LaVO4 in P4/nbm; r2SCAN; isochoric heat capacity (50 K) 19.2 J/(mol K); isochoric heat capacity (100 K) 51.6 J/(mol K); isochoric heat capacity (200 K) 92.4 J/(mol K); isochoric heat capacity (298 K) 113.4 J/(mol K); isochoric heat capacity (600 K) 137.4 J/(mol K); isochoric heat capacity (1000 K) 145.2 J/(mol K)